GGA-PBE run on Fe3AlB [Pm-3m, No. 221] finished: unit cell volume (5 atoms) = 55.59 Å³
HSE run on Cd4Te3S [R3m, No. 160] finished: volume of the unit cell (hexagonal axes) = 785.5 Å³, number of formula units Z = 3
OFR2 run on WHf2S6 [P-31m, No. 162] finished: conventional cell volume (9 atoms) = 178.7 Å³, volume per atom = 19.85 Å³
MACE-MPA-0 (machine-learned potential) run on ZnGeN2 [R-3m, No. 166] finished: unit cell volume (hexagonal axes, Z = 3) = 121.1 Å³
r²SCAN+D3(BJ) run on C2H6N4Se2 [P21/c, No. 14] finished: unit cell volume = 315.7 Å³, number of formula units Z = 2
SevenNet-l3i5 (machine-learned potential) run on Pt3Hg2 [P-3m1, No. 164] finished: unit-cell volume = 89.25 Å³, number of atoms in the cell = 5, volume per atom = 17.85 Å³
r²SCAN run on Cu2SiO3 [P63/m, No. 176] finished: volume of the unit cell = 467.3 Å³, number of formula units Z = 6
HSE06+D3 run on TaPt3 [P21/m] finished: cell volume = 238.4 Å³, number of formula units Z = 4